Simulation summary

Crystal & Space group & System & Theory & Result \\
\hline
YMg3AsP2 & P3m1 & - & r²SCAN+rVV10 & calculated energy band gap 0.00 eV \\
Cu$_{3}$RhAl$_{4}$ & #65 & - & SCAN & DOS within ~0.2 eV of E$_{F}$ 0.200 states/eV per atom \\
Sc$_{2}$MnGeSi & #12 & - & r2SCAN & maximum magnon velocity 67 km s⁻¹ \\
La$_{2}$Pd$_{3}$AuSn$_{4}$ & #115 & - & r2SCAN & maximum ρλ over the transport axes 19.9 ×10⁻¹⁶ Ω m² \\
Cs$_{2}$PtC$_{2}$(11$\bar{2}$0) covered by NbP(001) & - & - & r²SCAN+rVV10 & interface dipole 2.47 eV \\
zinc-blende BN & - & point defect B$_\text{N}$, growth conditions most conducive to defect formation & r²SCAN with HSE06 band edges & defect formation energy E^f for a mid-gap Fermi level 5.13 eV \\
RhSeF & #156 & - & r²SCAN+rVV10 & mean on-site force constant Φ$_{ii}$ of Rh 292 N/m; mean on-site force constant Φ$_{ii}$ of Se 236 N/m; mean on-site force constant Φ$_{ii}$ of F 68 N/m \\
K$_{2}$Pt(110) on CuInS$_{2}$(110) & - & - & r²SCAN+rVV10 with HSE06 band edges & valence band offset E$_{v}$(K$_{2}$Pt) − E$_{v}$(CuInS$_{2}$) -0.0750 eV; conduction band offset E$_{c}$(K$_{2}$Pt) − E$_{c}$(CuInS$_{2}$) 0.562 eV \\